Computed values

According to HSE06 + SOC, electron transport in tetragonal LaBiO4 (I4_1/a) has a Seebeck coefficient at 300 K (doping 1e+18 per cm³) of -404 μV/K, a Seebeck coefficient at 300 K (doping 1e+19 per cm³) of -213 μV/K and a Seebeck coefficient at 300 K (doping 1e+20 per cm³) of -70 μV/K.
At the HSE06 + SOC level, electron transport in tetragonal Ba2SrHf2O7 (I4/mmm) shows a Seebeck coefficient at 300 K (doping 1e+18 per cm³) of -566 μV/K, a Seebeck coefficient at 300 K (doping 1e+19 per cm³) of -372 μV/K, a Seebeck coefficient at 300 K (doping 1e+20 per cm³) of -201 μV/K and a Seebeck coefficient at 300 K (doping 1e+21 per cm³) of -47 μV/K.
At the HSE06 + SOC level, p-type carriers in x-Ca2SiO4 (P2_1/c) (remark: The holes are so heavy that they may hop rather than move in bands, which the calculation assumes) shows a Seebeck coefficient at 300 K (doping 1e+18 per cm³) of 770 μV/K, a Seebeck coefficient at 300 K (doping 1e+19 per cm³) of 571 μV/K, a Seebeck coefficient at 300 K (doping 1e+20 per cm³) of 372 μV/K and a Seebeck coefficient at 300 K (doping 1e+21 per cm³) of 168 μV/K.
According to r2SCAN + SOC, p-type carriers in cubic PtIn6Ge2O9 (Fm-3m) has a Seebeck coefficient at 300 K (doping 1e+18 per cm³) of 715 μV/K, a Seebeck coefficient at 300 K (doping 1e+19 per cm³) of 517 μV/K, a Seebeck coefficient at 300 K (doping 1e+20 per cm³) of 323 μV/K and a Seebeck coefficient at 300 K (doping 1e+21 per cm³) of 147 μV/K.
At the r2SCAN + SOC level, holes in Ag2GeTe2Se (Cmc21) (remark: The undoped crystal's own electrons and holes change the coefficient by 10 μV/K or more up to 10¹⁸ per cm³ at 300 K, up to 10¹⁹ at 600 K and up to 10²⁰ at 900 K, and the second set's often at heavier doping and lower temperature too. Those values, of which some even have their sign reversed, hang on the gap, and on giving electrons and holes the same relaxation time. r2SCAN usually makes a gap too narrow. HSE06 gives these bands a gap of 0.53 eV) shows a Seebeck coefficient at 300 K (doping 1e+18 per cm³) of 207 μV/K, a Seebeck coefficient at 300 K (doping 1e+19 per cm³) of 372 μV/K, a Seebeck coefficient at 300 K (doping 1e+20 per cm³) of 190 μV/K and a Seebeck coefficient at 300 K (doping 1e+21 per cm³) of 44 μV/K.
At the r2SCAN + SOC level, electrons in Sr2Ta2O7 (Cmcm) shows a Seebeck coefficient at 300 K (doping 1e+18 per cm³) of -501 μV/K, a Seebeck coefficient at 300 K (doping 1e+19 per cm³) of -306 μV/K, a Seebeck coefficient at 300 K (doping 1e+20 per cm³) of -129 μV/K and a Seebeck coefficient at 300 K (doping 1e+21 per cm³) of -37 μV/K.
According to r2SCAN + SOC, holes in Y3Mg2Sb3O14 (R-3m) has a Seebeck coefficient at 300 K (doping 1e+18 per cm³) of 740 μV/K, a Seebeck coefficient at 300 K (doping 1e+19 per cm³) of 542 μV/K, a Seebeck coefficient at 300 K (doping 1e+20 per cm³) of 344 μV/K and a Seebeck coefficient at 300 K (doping 1e+21 per cm³) of 157 μV/K.
According to r2SCAN + SOC, holes in LaAgO3 (Pbcm) (remark: The undoped crystal's own electrons and holes change the coefficient by 10 μV/K or more up to 10¹⁸ per cm³ at 900 K, and the second set's often at heavier doping and lower temperature too. Those values hang on the gap, and on giving electrons and holes the same relaxation time. r2SCAN usually makes a gap too narrow) has a Seebeck coefficient at 300 K (doping 1e+18 per cm³) of 682 μV/K, a Seebeck coefficient at 300 K (doping 1e+19 per cm³) of 484 μV/K, a Seebeck coefficient at 300 K (doping 1e+20 per cm³) of 288 μV/K and a Seebeck coefficient at 300 K (doping 1e+21 per cm³) of 109 μV/K.
At the r2SCAN + SOC level, p-type carriers in monoclinic BaTi5O11 (P2_1/c) shows a Seebeck coefficient at 300 K (doping 1e+18 per cm³) of 640 μV/K, a Seebeck coefficient at 300 K (doping 1e+19 per cm³) of 442 μV/K and a Seebeck coefficient at 300 K (doping 1e+20 per cm³) of 250 μV/K.
At the HSE06 + SOC level, holes in La3YSc4O12 (Pm) shows a Seebeck coefficient at 300 K (doping 1e+18 per cm³) of 675 μV/K, a Seebeck coefficient at 300 K (doping 1e+19 per cm³) of 478 μV/K, a Seebeck coefficient at 300 K (doping 1e+20 per cm³) of 290 μV/K and a Seebeck coefficient at 300 K (doping 1e+21 per cm³) of 137 μV/K.
At the HSE06 + SOC level, p-type carriers in half-Heusler ZrPdSn shows a Seebeck coefficient at 300 K (doping 1e+18 per cm³) of 555 μV/K, a Seebeck coefficient at 300 K (doping 1e+19 per cm³) of 358 μV/K, a Seebeck coefficient at 300 K (doping 1e+20 per cm³) of 176 μV/K and a Seebeck coefficient at 300 K (doping 1e+21 per cm³) of 56 μV/K.
According to r2SCAN + SOC, p-type carriers in monoclinic Cd2Sn2Sb3P (C2) (remark: The undoped crystal's own electrons and holes change the coefficient by 10 μV/K or more up to 10¹⁸ per cm³ at 300 K, up to 10¹⁹ at 600 K and up to 10²⁰ at 900 K, and the second set's often at heavier doping and lower temperature too. Those values, of which some even have their sign reversed, hang on the gap, and on giving electrons and holes the same relaxation time. r2SCAN usually makes a gap too narrow. HSE06 gives these bands a gap of 0.26 eV) has a Seebeck coefficient at 300 K (doping 1e+20 per cm³) of 84 μV/K and a Seebeck coefficient at 300 K (doping 1e+21 per cm³) of 31 μV/K.
At the HSE06 + SOC level, p-type carriers in tetragonal Cu4TiS4 (I-42m) shows a Seebeck coefficient at 300 K (doping 1e+18 per cm³) of 654 μV/K, a Seebeck coefficient at 300 K (doping 1e+19 per cm³) of 457 μV/K, a Seebeck coefficient at 300 K (doping 1e+20 per cm³) of 264 μV/K and a Seebeck coefficient at 300 K (doping 1e+21 per cm³) of 110 μV/K.
At the HSE06 + SOC level, p-type carriers in rhombohedral ScSiSe3 (R-3) shows a Seebeck coefficient at 300 K (doping 1e+18 per cm³) of 686 μV/K, a Seebeck coefficient at 300 K (doping 1e+19 per cm³) of 488 μV/K, a Seebeck coefficient at 300 K (doping 1e+20 per cm³) of 292 μV/K and a Seebeck coefficient at 300 K (doping 1e+21 per cm³) of 118 μV/K.
At the r2SCAN + SOC level, p-type carriers in tetragonal KNaO (P4/nmm) shows a Seebeck coefficient at 300 K (doping 1e+18 per cm³) of 732 μV/K, a Seebeck coefficient at 300 K (doping 1e+19 per cm³) of 534 μV/K, a Seebeck coefficient at 300 K (doping 1e+20 per cm³) of 339 μV/K and a Seebeck coefficient at 300 K (doping 1e+21 per cm³) of 165 μV/K.
According to HSE06 + SOC, electron transport in pyrite-type PtSb2 (Pa-3) has a Seebeck coefficient at 300 K (doping 1e+18 per cm³) of 76 μV/K, a Seebeck coefficient at 300 K (doping 1e+19 per cm³) of -221 μV/K, a Seebeck coefficient at 300 K (doping 1e+20 per cm³) of -117 μV/K and a Seebeck coefficient at 300 K (doping 1e+21 per cm³) of -37 μV/K.